r2SCAN run on Pd1 Sn4 (#68) finished: lowest optical phonon at the zone centre (negative if imaginary) = 41.50 cm⁻¹
r2SCAN+D3(BJ) run on Pt1 S2 Se2 Sn1 (#156) finished: lowest optical phonon at the zone centre (negative if imaginary) = 25.91 cm⁻¹
r2SCAN run on Ba1 I1 Te1 (#71) finished: lowest optical phonon at the zone centre (negative if imaginary) = 32.44 cm⁻¹, mean lattice thermal conductivity at 300 K = 1.004 W/(m K), mean lattice thermal conductivity at 300 K with a single isotope of each element = 1.006 W/(m K)
PBEsol run on cubic diamond (C), -1.2% equibiaxial strain in (110) finished: lowest optical phonon at the zone centre (negative if imaginary) = 1319 cm⁻¹, mean lattice thermal conductivity at 300 K = 2634 W/(m K), mean lattice thermal conductivity at 300 K with a single isotope of each element = 3590 W/(m K); vs expt.: unstrained C (diamond, Fd-3m): thermal conductivity 2000 W/(m K)
PBE0-1/3 run on Zn2STe (P3m1), +3% uniaxial strain along [11-20] finished: lowest optical phonon at the zone centre (negative if imaginary) = 37.27 cm⁻¹
PBEsol run on Cd1 Mg1 Se2 Te4 Zn4 (#21) finished: lowest optical phonon at the zone centre (negative if imaginary) = 40.16 cm⁻¹
r2SCAN run on Cd2 S3 Te1 Zn2 (#156), using the Mg2Zn2S3Te cell parameters finished: lowest optical phonon at the zone centre (negative if imaginary) = 22.01 cm⁻¹
r2SCAN run on Ge1 Mg1 S4 Zn1 (#82), -1.2% strain applied along the [110] axis finished: lowest optical phonon at the zone centre (negative if imaginary) = 107.3 cm⁻¹, mean electronic relative permittivity = 5.048, long-wavelength refractive index (mean over directions) = 2.247
Stillinger-Weber (force field) run on Cd3 Hg3 Se5 Te1 (#156), -1.5% equibiaxial strain in (10-10) finished: lowest optical phonon at the zone centre (negative if imaginary) = 24.80 cm⁻¹
r2SCAN run on ZnTiGa2 (P4/mmm), on the lattice of MgTiGa2 finished: lowest optical phonon at the zone centre (negative if imaginary) = 126.2 cm⁻¹
HSE06 run on Br5 Cl1 Cs2 Si1 (#107) finished: lowest optical phonon at the zone centre (negative if imaginary) = 32.59 cm⁻¹
r2SCAN run on CuAsSe (Pnma) finished: lowest optical phonon at the zone centre (negative if imaginary) = 37.74 cm⁻¹, mean lattice thermal conductivity at 300 K = 7.032 W/(m K), mean lattice thermal conductivity at 300 K with a single isotope of each element = 7.101 W/(m K)
PBEsol run on Al4AsSb3 (P3m1) finished: lowest optical phonon at the zone centre (negative if imaginary) = 39.62 cm⁻¹, mean lattice thermal conductivity at 300 K = 22.14 W/(m K), lattice thermal conductivity across the c axis at 300 K = 23.91 W/(m K), lattice thermal conductivity along the c axis at 300 K = 18.61 W/(m K), mean lattice thermal conductivity at 300 K with a single isotope of each element = 22.45 W/(m K)
r2SCAN run on Cd3 Mg2 Se1 Te4 (#119) finished: lowest optical phonon at the zone centre (negative if imaginary) = 31.04 cm⁻¹
vdW-DF2 run on Cl3 Ge1 H4 N1 (#146), at p = 0.5 GPa finished: lowest optical phonon at the zone centre (negative if imaginary) = 62.30 cm⁻¹
HSE06+D3 run on S (#154), strained +3.6% in shear between [1-100] and [11-20] finished: lowest optical phonon at the zone centre (negative if imaginary) = 17.40 cm⁻¹
PET-OMat-S (machine-learned potential) run on B1 C2 Ru3 Sc6 Zn3 (#12) finished: lowest optical phonon at the zone centre (negative if imaginary) = -42.23 cm⁻¹
SevenNet-0 (machine-learned potential) run on Br6 Lu1 Rb3 (#148) finished: lowest optical phonon at the zone centre (negative if imaginary) = 26.00 cm⁻¹
N12 run on F6 Na1 Nb1 (#225), using the InNbF6 cell parameters finished: lowest optical phonon at the zone centre (negative if imaginary) = -69.46 cm⁻¹
r2SCAN+rVV10 run on Cr2 I6 Pb1 (#12) finished: lowest optical phonon at the zone centre (negative if imaginary) = -64.22 cm⁻¹
PBEsol run on C2 Ge1 Ta4 Zn1 (#187) finished: lowest optical phonon at the zone centre (negative if imaginary) = 64.03 cm⁻¹, resistivity from phonons at 300 K (in the basal plane) = 48.23 μΩ cm, resistivity from phonons at 300 K (along c) = 68.87 μΩ cm, electron-phonon coupling constant λ = 0.656, electrons' mean free path at 300 K = 4.093 nm
r2SCAN run on Al3 As4 Ga2 P1 (#160) finished: lowest optical phonon at the zone centre (negative if imaginary) = 52.64 cm⁻¹, mean lattice thermal conductivity at 300 K = 33.81 W/(m K), lattice thermal conductivity across the c axis at 300 K = 40.99 W/(m K), mean lattice thermal conductivity at 300 K with a single isotope of each element = 34.22 W/(m K)
HSE06 run on Ag1 N1 Pt1 Sr2 (#123) finished: lowest optical phonon at the zone centre (negative if imaginary) = 44.00 cm⁻¹
PBEsol run on Ge1 O8 Sn1 Zn4 (#216) finished: lowest optical phonon at the zone centre (negative if imaginary) = 94.90 cm⁻¹, mean lattice thermal conductivity at 300 K = 7.272 W/(m K), mean lattice thermal conductivity at 300 K with a single isotope of each element = 7.367 W/(m K)